Simulation summary

[DFT-r2SCAN] BaPtIn5 (space group No. 123): bare plasma frequency ωpl = 5.24 eV, √⟨v_F²⟩ = 9.16 ×10⁵ m/s, product of resistivity and mean free path = 17.0 ×10⁻¹⁶ Ω m², smallest intraband plasma frequency = 4.67 eV, max. plasma freq. = 5.50 eV, figure of merit ρλ along the optimal transport axis = 15.2 ×10⁻¹⁶ Ω m²
[r2SCAN+rVV10] Rb4P21I (space group No. 63): band gap pressure coefficient = -153 meV/GPa, theoretical band gap volume deformation potential = 2.48 eV, theoretical V(∂Eg^dir/∂V) = 1.58 eV, B = 16.2 GPa
[DFT-r2SCAN] Ag2Au5Zn2In (space group P4/mbm): mean Ag Bader volume = 18.0 Å3, mean Au Bader volume = 20.6 Å3, mean Zn Bader volume = 11.6 Å3, mean In Bader volume = 16.6 Å3
[mBEEF] (101)-oriented Mg2PdSn2 surface (space group No. 141), 9.1 Å film: theoretical bandgap = 0.00 eV
[DFT-HSE06] (110)-oriented ScPdIn2 surface (space group No. 12), 6.7 Å film: work function Φ = 4.01 eV
[DFT-r2SCAN] (001)-oriented Cu2Al2Se3S surface (space group No. 5), top layer Se, then Al, from the bulk band edges: CBM depth below vacuum = 3.75 eV
[r2SCAN+rVV10] Ba2Ag3InBi4 (space group No. 115): In 5p electron count per atom (filled states) = 2.0, Bi 6s electron count per atom (filled states) = 1.8, centre of gravity of the occupied Bi 6s states with respect to the Fermi energy = -11.18 eV, Bi 6p electron count per atom (filled states) = 3.9, centre of gravity of the occupied Bi 6p states with respect to the Fermi energy = -2.75 eV
[r2SCAN+rVV10 with HSE06 band edges] PtF4(110) [Fdd2]/InGaO3(0001) [P6_3/mmc] stack: valence-band offset (PtF4 minus InGaO3) = -1.25 eV, conduction-band offset (PtF4 minus InGaO3) = -1.25 eV
[r2SCAN+rVV10 with HSE06 band edges] Si2Se3S (space group No. 8), fluorine dopant on a selenium site (F_Se), site 2a at 0.12 0 0.35: number of unpaired spins in charge state +1 = 0.00, number of unpaired spins in charge state 0 = 1, number of unpaired spins in charge state -1 = 0.00
[r2SCAN+SOC] SrNb8O14 (space group No. 55) (remark: The undoped crystal's own electrons and holes change the coefficient by 10 μV/K or more up to 10¹⁸ per cm³ at 300 K, up to 10²⁰ at 600 K and up to 10²¹ at 900 K, and the second set's often at heavier doping and lower temperature too. Those values, of which some even have their sign reversed, hang on the gap, and on giving electrons and holes the same relaxation time. r2SCAN usually makes a gap too narrow. HSE06 gives these bands a gap of 0.92 eV): undoped conductivity σ along lattice vector c divided by scattering time τ at room temperature = 0.0042 ×10¹⁸ per Ω m s, undoped conductivity σ along lattice vector c divided by scattering time τ at 600 K = 0.50 ×10¹⁸ per Ω m s, undoped conductivity σ along lattice vector c divided by scattering time τ at 900 K = 2.9 ×10¹⁸ per Ω m s
[r2SCAN with HSE06 band edges] ZnSc2O4 spinel, lithium dopant on a zinc site (Li_Zn): (0/1−) CTL above the VBM = 0.44 eV, (0/1−) CTL below the CBM = 4.44 eV
[DFT-r2SCAN] Hf2CTe (space group No. 194): mean Hf Bader volume = 13.3 Å3, mean C Bader volume = 15.3 Å3, mean Te Bader volume = 28.2 Å3
[r2SCAN+U] NiAu2GeO4 (space group P2/m): average spin moment per Ni atom including induced moments = 2 Bohr magnetons
[r2SCAN+rVV10] Zn2SbBr (space group I-42d): volume = 27.8 Å³ per atom
[DFT-r2SCAN] KLaCo4Ge2As2 (space group P4/mmm): net spin moment = 0.00 μB/atom
[r2SCAN+rVV10] C18H12O14Yb2 (space group No. 2): avg. Bader charge (Yb) = 2.28 e, avg. Bader charge (H) = 0.27 e, avg. Bader charge (C) = 0.56 e, avg. Bader charge (O) = -1.28 e